Calculated properties

Ru2CrAl [P4/mmm] | DFT-r2SCAN | colour CIELAB (L*): 83 | colour CIELAB (a*): 1 | colour CIELAB (b*): 5 | colour CIELAB (C*): 5
Ti$_{4}$V$_{2}$Al$_{3}$C$_{3}$ [C2/c] | DFT-r2SCAN | colour CIELAB (L*): 74 | colour CIELAB (a*): 0.00 | colour CIELAB (b*): 0.00 | colour CIELAB (C*): 0.00
TiAgSn [P6$_{3}$/mmc] | DFT-r2SCAN | colour CIELAB (L*): 74 | colour CIELAB (a*): 2 | colour CIELAB (b*): 0.00 | colour CIELAB (C*): 2
Cu$_{5}$SeS$_{2}$ [I4/mmm] | r2SCAN+rVV10 | colour CIELAB (L*): 65 | colour CIELAB (a*): 0.00 | colour CIELAB (b*): -6 | colour CIELAB (C*): 6
Sc$_{2}$RhPt [P4/mmm] | DFT-r2SCAN | colour CIELAB (L*): 75 | colour CIELAB (a*): 8 | colour CIELAB (b*): 30 | colour CIELAB (C*): 31
Ca4Pt2Ag [R-3m] | DFT-r2SCAN | colour CIELAB (L*): 83 | colour CIELAB (a*): -8 | colour CIELAB (b*): 16 | colour CIELAB (C*): 18
MgCo$_{2}$Al$_{9}$ [P6/mmm] | DFT-r2SCAN | colour CIELAB (L*): 81 | colour CIELAB (a*): -3 | colour CIELAB (b*): -3 | colour CIELAB (C*): 4
ScAg$_{4}$ [I4/mmm] | DFT-r2SCAN | colour CIELAB (L*): 78 | colour CIELAB (a*): -2 | colour CIELAB (b*): 0.00 | colour CIELAB (C*): 2
Y$_{3}$SiSe$_{2}$ [Immm] | DFT-r2SCAN | colour CIELAB (L*): 63 | colour CIELAB (a*): 0.00 | colour CIELAB (b*): 0.00 | colour CIELAB (C*): 0.00
YTaFe [P4/nmm] | DFT-r2SCAN | colour CIELAB (L*): 76 | colour CIELAB (a*): -1 | colour CIELAB (b*): -1 | colour CIELAB (C*): 1
Ag2Zn5Al [Pbam] | DFT-r2SCAN | colour CIELAB (L*): 94 | colour CIELAB (a*): -1 | colour CIELAB (b*): 5 | colour CIELAB (C*): 5
La$_{2}$Pt$_{3}$InAl$_{4}$ [P$\bar{4}$m2] | DFT-r2SCAN | colour CIELAB (L*): 76 | colour CIELAB (a*): 2 | colour CIELAB (b*): 1 | colour CIELAB (C*): 2
Pd2CuZn [P4/mmm] | DFT-r2SCAN | colour CIELAB (L*): 81 | colour CIELAB (a*): 1 | colour CIELAB (b*): 5 | colour CIELAB (C*): 6
AuSn$_{5}$P$_{4}$ [I4/mmm] | DFT-r2SCAN | colour CIELAB (L*): 86 | colour CIELAB (a*): 1 | colour CIELAB (b*): -1 | colour CIELAB (C*): 2
Sc2Zn3Ga3 [Pmmm] | DFT-r2SCAN | colour CIELAB (L*): 83 | colour CIELAB (a*): -2 | colour CIELAB (b*): -2 | colour CIELAB (C*): 3
Y3MgAgAu2Cd2 [Amm2] | DFT-r2SCAN | colour CIELAB (L*): 82 | colour CIELAB (a*): -2 | colour CIELAB (b*): 5 | colour CIELAB (C*): 5
BaLaCu$_{2}$Ge$_{2}$ [P$\bar{3}$m1] | DFT-r2SCAN | colour CIELAB (L*): 67 | colour CIELAB (a*): 18 | colour CIELAB (b*): 7 | colour CIELAB (C*): 19
Sr$_{3}$Pd$_{2}$As$_{4}$ [C2/m] | DFT-r2SCAN | colour CIELAB (L*): 70 | colour CIELAB (a*): -2 | colour CIELAB (b*): 3 | colour CIELAB (C*): 3
NiRh$_{4}$CuIn$_{2}$ [P4/mmm] | DFT-r2SCAN | colour CIELAB (L*): 81 | colour CIELAB (a*): 1 | colour CIELAB (b*): 1 | colour CIELAB (C*): 1
CaIrZnSn [Cmc2$_{1}$] | DFT-r2SCAN | colour CIELAB (L*): 76 | colour CIELAB (a*): 7 | colour CIELAB (b*): 4 | colour CIELAB (C*): 8
YbAg$_{3}$Al$_{2}$ [Cmmm] | DFT-r2SCAN | colour CIELAB (L*): 78 | colour CIELAB (a*): 1 | colour CIELAB (b*): 4 | colour CIELAB (C*): 4
LaAcCuS$_{4}$ [P2$_{1}$/m] | DFT-r2SCAN | colour CIELAB (L*): 54 | colour CIELAB (b*): -2 | colour CIELAB (C*): 3
LaAu$_{4}$Zn$_{2}$Al [R$\bar{3}$m] | DFT-r2SCAN | colour CIELAB (L*): 85 | colour CIELAB (a*): -2 | colour CIELAB (b*): 3 | colour CIELAB (C*): 3
CaMg$_{10}$Ag$_{2}$ [Fmmm] | DFT-r2SCAN | colour CIELAB (L*): 92 | colour CIELAB (a*): 0.00 | colour CIELAB (b*): 0.00 | colour CIELAB (C*): 1